Simulation summary

| Compound | Space group | System | Theory | Remark | Emission width at 300 K (hole capture at charge -2) [eV] |
|---|---|---|---|---|---|
| Be2Sn2As3P | C2 | O on As's site, site 4c at 0.25 0.74 0.7 | r²SCAN with HSE06 band edges | further charges may be stable | 0.22 |